DFT results

## BaCuAu intermetallic (P6_3/mmc, #194)
r²SCAN results
rigidity modulus: 21 GPa
Young's modulus (Y): 55 GPa

## calcium zirconium molybdenum oxide Ca2ZrMoO6 (P2_1/c, #14)
HSE results
optical permittivity ε_opt: 4.75
n: 2.18
refractive index anisotropy (Δn): 0.052
electronic zero-frequency reflectivity R(0): 0.138
optical polarizability: 16.5 Å³ per formula unit

## silver copper oxide AgCuO2 (C2/m, #12)
r²SCAN results
bulk-to-shear modulus ratio: 3.59
longitudinal speed of sound: 3.55 km s⁻¹
sound velocity vT (shear mode): 1.60 km s⁻¹
Debye-averaged speed of sound: 1.81 km s⁻¹
Debye temp.: 235 K
minimum lattice contribution to the thermal conductivity: 0.72 W/m-K

## Hf2MoPt (P4/mmm)
rSCAN results
density of states N(E) averaged over approximately EF ± 0.2 eV: 0.663 states/eV per atom
average Fermi velocity: 4.263 10⁵ m/s

## SrAg2AsS4 (I222)
r²SCAN results
EFG tensor eigenvalue Vzz for As: 1.37 ×10²¹ V/m²
EFG asymmetry parameter η at the As site: 0.61
As NQCC (absolute value): 10.3 MHz
max. NQR freq. (As): 5.45 MHz
EFG tensor eigenvalue Vzz for S: 13.7 ×10²¹ V/m²
EFG asymmetry parameter η at the S site: 0.59

## Zr2Zn3Al intermetallic (Pmm2, #25)
GGA-PBEsol results
volume: 16.9 Å³ per atom

## Cu3S2Cl2 (P2/m, #10)
r²SCAN results
maximum spin moment within an atomic sphere: 0.15 Bohr magnetons

## V3Zn (Cmmm)
r²SCAN results
formation energy from the elements: -0.04 eV per atom

## PtHgZn intermetallic (I4mm, #107)
r2SCAN+rVV10 results
mass per unit volume: 15.37 g cm⁻³
formation energy with respect to competing phases: 251 meV per atom
cohesive energy (E_coh): 3.02 eV per atom
density of states at the Fermi level: 0.38 per eV per atom

## RbAsS2 (Cc, #9)
SevenNet-0 (machine-learned potential) results
lowest optical phonon frequency at Γ (imaginary shown as negative): 29.21 cm-1

## AuSn2 intermetallic (R-3m, #166), applied [11-20]–[0001] shear of +2.25%
r²SCAN results
lowest optical phonon frequency at Γ (imaginary shown as negative): 87.40 cm-1

## cerium silver sulfide Ce2AgS4 (Fdd2, #43)
r²SCAN results
μ_Ce: 0.59 Bohr magnetons

## amorphous Hf0.8Ge0.2O2 on Si
r2SCAN with hybrid band edges results
remark: a learned potential made the glass; this method failed its lab check
conduction band discontinuity (barrier for electrons): 1.753 eV
valence band discontinuity (barrier for holes): 3.199 eV

## Ti3Nb4V2 (P-1)
r²SCAN results
calculated bandgap: 0.00 eV

## magnesium cobalt tin oxide MgCoSn2O6 (R3, #146)
GGA-PBEsol results
magnetic moment per atom: 0.30 μ_B/atom

## CaTiO3(010)/TiO2(101) [I4_1/amd] stack, fit 3
r2SCAN+rVV10 results
work of interfacial separation: 1.21 J/m2
shortest distance across the interface: 1.75 Å
potential step due to the interface dipole: -2.06 eV

## Cd4ZnTe5 (I-4), temperature: 300
Boltzmann equation in r2SCAN+rVV10 results
average lattice thermal conductivity at 300 K from the Boltzmann transport equation with r2SCAN: 4.12 W/m-K
κ_lat along the lowest-conductivity axis (T = 300 K, BTE, r²SCAN): 3.64 W/m-K
highest-to-lowest directional ratio of lattice thermal conductivity κl at 300 K obtained by solving the BTE with r2SCAN force constants: 1.20
average frequency-normalised phonon linewidth at 300 K (Boltzmann transport, r2SCAN): 2.14 %
relative coherence contribution to the lattice thermal conductivity at 300 K (BTE, r2SCAN): 2.80 %

## BeGeN2 (Pna2_1, #33)
phonons at Γ and the response to a field (r2SCAN) results
AMSET input static dielectric constant ε0: 9.1
effective polar-optical-phonon (POP) energy: 106 meV

## InSb2Se4Br (C2/m, #12)
HSE06, corrected for spin-orbit coupling results
formation energy from the elements: -0.46 eV per atom

## Pd2PBr (P-4m2)
HSE results
magnetic moment per atom: 0.00 μ_B/atom

## TiV5Co5Ir intermetallic (Cm, #8)
GGA-PBEsol results
density of states N(E) averaged over approximately EF ± 0.4 eV: 1.150 states/eV per atom
electron spin polarization in an energy window around EF: 32.45 %
maximum spin magnetic moment on a single atom: 1.298 Bohr magnetons
ΔE_mix vs. Immm Ti6Co5Ir and Immm V6Co5Ir: 5.926 meV per atom

## magnesium platinum gallium germanide Mg4Pt2GaGe (P-6m2, #187), (11-20) facet, thickness t = 4.4 Å
r²SCAN results
nearest-neighbor distance averaged over all atoms: 2.603 Å
film thickness t from the outermost nuclear positions: 2.568 Å
shortest interatomic distance: 2.422 Å

## Cu2HgGeTe2Se2 (C2, #5), substitutional aluminum on the germanium site, growth conditions giving the lowest defect formation energy
r2SCAN+rVV10 with HSE06 band edges results
defect formation energy at mid-gap: 0.60 eV

## BaCe2O4 (Pnma)
r2SCAN+U results
√⟨u²⟩ per Cartesian component for Ba at 0 K: 0.038 Å
√⟨u²⟩ per Cartesian component for Ce at 0 K: 0.033 Å
√⟨u²⟩ per Cartesian component for O at 0 K: 0.064 Å